{"formula": "La5YMo2O12", "sg": "#1", "xc": "WC", "remark": "not the ground state; doubtful: it includes the strain energy of another functional's geometry", "energy of mixing ΔE_mix (reference states: Y3MoO6 and La3MoO6, both in space group R-3) [meV atom⁻¹]": 5.873}